Calculated properties

r2SCAN run on GdP5 (space group P21/m) finished: energy above the convex hull = 0.0 meV atom⁻¹, atomization energy per atom = 4.13 eV/atom, mass density = 4.17 g/cm3
r2SCAN+rVV10 run on La6As2Te3Se (space group C2/m) finished: electronic density of states N(EF) with SO coupling = 0.42 per eV per atom
r2SCAN run on C15 LuFe2 (space group Fd-3m) finished: Fermi-level DOS projected onto Lu 5d orbitals (per eV per Lu atom) = 0.81, Fermi-level DOS projected onto Lu 4f orbitals (per eV per Lu atom) = 0.007, Fermi-level DOS projected onto Fe 3d orbitals (per eV per Fe atom) = 0.87
r2SCAN run on La2Rh5C3 (space group P4/mbm) (remark: metallic, and in good metals electrons carry most of the heat) finished: B/G = 2.79, longitudinal speed of sound = 5.36 km/s, transverse speed of sound = 2.64 km/s, average acoustic velocity = 2.96 km/s, Debye temperature (ΘD) = 351 K, minimum lattice thermal conductivity = 0.94 W/m-K
PBEsol run on Sc3O (space group P6_322), (11-20) surface, film 11.1 angstroms in thickness finished: work function Φ = 3.00 eV
r2SCAN + SOC run on KGaH3BP2O10 (space group C2/c) finished: VB spin splitting = 0.00 meV, valence-band spin-splitting coefficient α = 0.00 eV Å, conduction-band spin splitting = 0.00 meV, spin-splitting coefficient α for conduction electrons = 0.00 eV Å
r2SCAN run on Mg6Pd5Au (space group Cmmm) finished: absorptive part of the interband relative permittivity at 3 eV = 7.5, absorptive part of the interband relative permittivity at 5 eV = 3.2
r2SCAN run on Sr4Nb2O9 (space group P-1) finished: elastic stiffness constant C45 = 7.8 GPa, elastic stiffness constant C46 = 0.1 GPa, elastic stiffness constant C56 = 2.4 GPa
r2SCAN+rVV10 run on SiC2 (space group Pbam) finished: mass density = 2.98 g/cm3, decomposition energy (negative if stable) = 203 meV atom⁻¹, atomization energy per atom = 6.76 eV/atom, electronic DOS g(EF) = 0.04 per eV per atom
SevenNet-0 (machine-learned potential) run on MnRhCoAl (space group F-43m) finished: average volume per atom = 13.0 Å^3/atom
r2SCAN run on MgCuSb (space group I-4c2), (100) surface (remark: may be polar) finished: E_surf = 0.66 J/m^2
r2SCAN run on TiTaCrCo (space group F-43m) finished: electronic density of states N(EF) with SO coupling = 0.36 per eV per atom, E_coh (SOC) = 5.17 eV/atom
HSE06 run on GaSnBi (space group I4mm), (100) surface, 12.0 Å film finished: DOS within ~0.2 eV of EF = 0.409 states/eV per atom
r2SCAN run on Ca3Pd2Au (space group Cmmm) finished: electronic density of states N(EF) with SO coupling = 0.29 per eV per atom
r2SCAN+U run on Fe2PdO5 (space group C2/c) finished: formation energy = -1.26 eV/atom
r2SCAN run on Cs2GeF6 (space group Fm-3m) finished: me* (DOS) = 0.60 m_e, Nc at 300 K = 1.2e+19 cm⁻³, energy separation to the next conduction band = 2.19 eV, energy spacing of the two uppermost valence bands = 0.00 eV
r2SCAN+rVV10 run on Al3CO2 (space group P3) (remark: the magnetic order is undecided) finished: highest magnetic moment on any atom = 0.06 Bohr magnetons, μ_0M_s = 0.02 T, unsigned degree of spin polarisation at EF = 12 %
r2SCAN+rVV10 run on YGaH2 (space group Cmcm), (130) surface finished: work function Φ = 3.99 eV
PET-OMat-S (machine-learned potential) run on YCo2Zn (space group R3m) finished: frequency of the lowest Γ-point optical mode (negative values denote imaginary frequencies) = 108.6 cm^-1
LDA run on PbSiAs2 (space group I-42d) finished: frequency of the lowest Γ-point optical mode (negative values denote imaginary frequencies) = 35.32 cm^-1
HSE06 run on Ag2GaBSe4 (space group I-4), V_Ag center, 2c (0, 0.5, 0.25) finished: (0/−1) thermodynamic transition level above the valence band edge = 0.06 eV, (0/−1) thermodynamic transition level below the conduction band edge = 1.87 eV
r2SCAN run on K2ZnCr4O14·2H2O (space group P-1) finished: mean Bader basin volume V_Bader of K = 20.3 Å^3, mean Bader basin volume V_Bader of Zn = 8.6 Å^3, mean Bader basin volume V_Bader of Cr = 7.3 Å^3, mean Bader basin volume V_Bader of O = 17.3 Å^3, mean Bader basin volume V_Bader of H = 1.8 Å^3
r2SCAN and r2SCAN+rVV10 run on Bi2Sn3Se6 (space group R-3m) finished: high-frequency dielectric constant ε∞ = 24.5, lattice contribution to the static dielectric constant = 233, refractive index = 4.95, birefringence = 0.883, below-bandgap Fresnel reflectance = 0.441, electronic polarizability volume = 64.9 Å³ per formula unit
HSE06+BSE run on LiCoC4O4 (space group P-43m), 8 GPa finished: lowest optically allowed excitonic transition energy = 3.234 eV, BSE refractive index at 589 nm = 1.875